Computed values

compound	space group	functional	remark	result
Zn8Se4TeS3	R3m	hybrid DFT (HSE06)	-	conventional cell volume (hexagonal axes) 1085 Å³; number of atoms in the cell 48
chalcopyrite silver gallium sulfide	I-42d	DFT (LDA)	-	conventional cell volume (16 atoms) 328.1 Å³
Na2TiO3	Fddd	r2SCAN+rVV10	-	conventional cell volume 1019 Å³; number of formula units Z 16
Cs4CdSb2	R-3m	DFT-PBE	-	conventional cell volume (hexagonal axes) 1205 Å³; number of atoms in the cell 21
La4Se3S3	Pmc21	DFT (r2SCAN)	-	conventional cell volume 538.0 Å³; number of formula units Z 2
AgYO2	P63/mmc	PET-OMAD-S (machine-learned potential)	-	conventional cell volume 129.1 Å³; number of formula units Z 2; volume per atom 16.14 Å³
Ca3HgBr8	R-3m	r2SCAN+rVV10	-	conventional cell volume (hexagonal axes) 1134 Å³; number of formula units Z 3; volume per atom 31.50 Å³
cubic double perovskite Ba2UZnO6	-	SevenNet-0 (machine-learned potential)	-	conventional cell volume (40 atoms) 611.8 Å³
TiAg4Cu5	P3m1	DFT-PBEsol	-	conventional cell volume 141.7 Å³; number of formula units Z 1; volume per atom 14.17 Å³
gold(III) chloride	P21/c	AM05	it relaxed far from the starting structure	conventional cell volume 1109 Å³; number of atoms in the cell 16; volume per atom 69.29 Å³
Fe5NiPt6	Immm	SevenNet-l3i5 (machine-learned potential)	not the ground state	conventional cell volume 332.6 Å³; number of formula units Z 2; volume per atom 13.86 Å³
La2Pt2O7	Fd-3m	DFT-PBEsol	-	conventional cell volume (Z = 8) 1152 Å³
RbY3(CN2)5	Pnna	DFT (r2SCAN)	-	conventional cell volume (76 atoms) 1242 Å³; volume per atom 16.34 Å³
Ti3Zn2Al	P4/mmm	DFT-PBEsol	-	conventional cell volume (6 atoms) 90.72 Å³
BaSmPt4	F-43m	optPBE-vdW	-	conventional cell volume (Z = 4) 502.9 Å³
chalcopyrite CdSnSb2	-	DFT (r2SCAN)	-	conventional cell volume 559.7 Å³; number of formula units Z 4; volume per atom 34.98 Å³
Au2Ga2S3Se	R3m	r2SCAN+D3(BJ)	-	conventional cell volume (hexagonal axes) 568.7 Å³; number of formula units Z 3
Ca4Pt3	I-43d	DFT (r2SCAN)	-	conventional cell volume (28 atoms) 663.0 Å³
ScZrMoTc3	R3m	DFT (r2SCAN)	-	conventional cell volume (hexagonal axes) 309.6 Å³; number of atoms in the cell 18
Ag2LiSbSe4	I-42m	PET-OMAD-S+D3(BJ) (machine-learned potential)	-	conventional cell volume (16 atoms) 400.7 Å³
BaMgMnO4	I4mm	DFT-PBEsol	doubtful: it relaxed to a cell whose proportions differ from the given one's by over 8%	conventional cell volume (14 atoms) 183.3 Å³
cadmium telluride	-	DFT (LDA)	-	conventional cell volume 262.1 Å³; number of atoms in the cell 8
lanthanum scandate	P3m1	PET-OMAD-S (machine-learned potential)	doubtful: it relaxed to a cell whose proportions differ from the given one's by over 8%	conventional cell volume 68.76 Å³; number of formula units Z 1; volume per atom 13.75 Å³
W3O	P-31c	PET-OMAD-S (machine-learned potential)	-	conventional cell volume 213.9 Å³; number of formula units Z 4